Computed values

Crystal	Space group	Functional	Result
MgCoSnF6	P312	DFT-HSE06	theoretical minimum direct band gap 4.80 eV; theoretical band gap including spin-orbit coupling 4.77 eV
Ba2MgNpS5	Cmc2_1	DFT-HSE06	theoretical minimum direct band gap 2.60 eV
Ge3Te2O12	R-3	DFT-HSE06	theoretical minimum direct band gap 1.83 eV; theoretical band gap including spin-orbit coupling 1.78 eV; ρ 6.36 g/cm³; energy relative to competing phases 169 meV atom⁻¹
LiLuSiO4	Pnma	DFT-HSE06	theoretical minimum direct band gap 6.61 eV; theoretical band gap including spin-orbit coupling 6.61 eV; theoretical minimum direct band gap with spin-orbit coupling 6.61 eV